At the r2SCAN+rVV10 level, orthorhombic GaAlNAs in P222₁, #17 shows a ΔH_f of -0.49 eV/atom.